Crystal, Space group, Theory, Hill-averaged shear modulus GH [GPa], Hill-averaged Young's modulus [GPa], Elastic stiffness coefficient c11 [GPa], Elastic stiffness coefficient c12 [GPa], Elastic stiffness coefficient c13 [GPa], Elastic stiffness coefficient c33 [GPa]
tetragonal In4Pd, I41/a, PET-OMat-S (machine-learned potential), 10.86, 30.13, 69.09, 33.14, 30.64, 74.76